Calculated properties

[DFT-r2SCAN] anti-K2NiF4-type OP₂Sr₄: net magnetic moment = 0.0 μB per atom
[DFT-r2SCAN] Tm3S2 (P-3m1) (remark: 4f moments left out; the magnetic order is undecided): net magnetic moment = 0.1 μB per atom
[DFT-r2SCAN] La2AlGe2 (C2/c): net magnetic moment = 0.1 μB per atom
[DFT-r2SCAN] B₄FMgSc₃ (#156) (remark: the magnetic order is undecided): net magnetic moment = 0.0 μB per atom
[DFT-r2SCAN] Fe₃Mn (#194): net magnetic moment = 0.8 μB per atom
[DFT-r2SCAN] Al₂Cu₄VZn (#123): net magnetic moment = 0.0 μB per atom
[DFT-r2SCAN] Au₃FePd₄ (#123): net magnetic moment = 0.5 μB per atom
[r²SCAN+U] Mn2Fe3Cr(PO4)6 (P1): net magnetic moment = 0.4 μB per atom
[DFT-r2SCAN] AlHf₂Mn (#123): net magnetic moment = 0.0 μB per atom
[DFT-PBEsol] C₄Co₃FeLu₄ (#47): net magnetic moment = 0.0 μB per atom
[DFT-r2SCAN] KNbO₃ (potassium metaniobate) (#38): net magnetic moment = 0.0 μB per atom
[r²SCAN+rVV10] Br₇IrPt (#14): net magnetic moment = 0.0 μB per atom